formula	space group	system	theory	remark	result
RbCrO3Cl	P21/c	(100) surface, ending in Cl over CrO, from the bulk band edges	DFT (r2SCAN)	-	surface electron affinity 4.78 eV
MgBe2Te3	Cc	electrons	r2SCAN + SOC	-	Seebeck coefficient at 900 K (doping 1e+18 per cm³) -578 μV/K; Seebeck coefficient at 900 K (doping 1e+19 per cm³) -383 μV/K; Seebeck coefficient at 900 K (doping 1e+20 per cm³) -212 μV/K; Seebeck coefficient at 900 K (doping 1e+21 per cm³) -82 μV/K
tetragonal tungsten disilicide	-	(1 1 0) surface	RPBE	on (110), C nearest to W, O to Si	barrier to splitting gaseous CO2 in RPBE 0.312 eV
a-Nb0.53La0.47O2.03	-	-	r2SCAN+rVV10	a learned potential made the glass; this method failed its lab check; its conductivities tend to be low	Allen-Feldman thermal conductivity (600 K) 0.797 W/(m K)